Computed values

compound, space group, method, result
NbTiN2, "P4/mmm, #123", DFT (LDA), unit cell volume 39.06 Å³; number of formula units Z 1
Zr2STe3, "P-3m1, #164", r²SCAN+rVV10, volume of the unit cell 354.4 Å³; number of formula units Z 2; volume per atom 29.53 Å³
Pb2ZrNbO6, "P4/mmm, #123", DFT (PBEsol), unit cell volume (10 atoms) 137.7 Å³; volume per atom 13.77 Å³
Sc2InN3, "C2/m, #12", DFT (PBEsol), cell volume (Z = 4) 278.3 Å³
Nb2AlC MAX phase, P63/mmc, DFT (r2SCAN), conventional cell volume 116.4 Å³; number of formula units Z 2; volume per atom 14.55 Å³
SiO2, "Pnma, #62", DFT (r2SCAN), cell volume V (Z = 4) 138.7 Å³; volume per atom 11.56 Å³
AgCuZn2, "I4/mmm, #139", DFT (r2SCAN), cell volume 112.4 Å³; number of atoms in the cell 8
Sc2Ga2SiO8, C2/m, SevenNet-0 (machine-learned potential), cell volume 309.4 Å³; number of formula units Z 2
Ta2VN5, "Cmc2_1, #36", DFT (r2SCAN), unit cell volume 389.8 Å³; number of formula units Z 4
SnH3F9, "Cc, #9", r²SCAN+rVV10, unit-cell volume (52 atoms) 588.6 Å³
Zr3Co8Cu, "R3m, #160", DFT (r2SCAN), volume of the conventional unit cell (hexagonal axes) 481.3 Å³; number of atoms in the cell 36
Ti2CoAl3, "Cmmm, #65", DFT (PBEsol), unit cell volume (Z = 2) 173.1 Å³
HfTaS3Te, "P3m1, #156", r²SCAN+rVV10, unit-cell volume (Z = 1) 135.9 Å³; volume per atom 22.65 Å³
Cr2O3F, "Pmn2_1, #31", r²SCAN+U, unit cell volume 119.9 Å³; number of formula units Z 2
Pt15Sc16WO56, "R-3m, #166", DFT (r2SCAN), volume of the unit cell (hexagonal axes) 2888 Å³; number of formula units Z 3
WSi, P213, DFT (r2SCAN), unit cell volume 115.0 Å³; number of formula units Z 4